Computed values

Task: estimate the r²SCAN result for Fe5Co2 (C2/m).
Answer: states at the Fermi level 0.38 per eV per atom

Q: What does r²SCAN give for MgPd4Pt (Cmmm)?
A: The volume is 15.1 Å³/atom.

Q: What does r²SCAN+rVV10 give for BaZnSb2 (I4/mmm)?
A: The reflectance (450 nm) is 44 %, the reflectance (550 nm) is 31 %, the reflectance (633 nm) is 27 % and the reflectance (650 nm) is 27 %.

Task: estimate the HSE06 result for KSc(C2O4)2·2H2O (P6222).
Answer: theoretical band gap 5.14 eV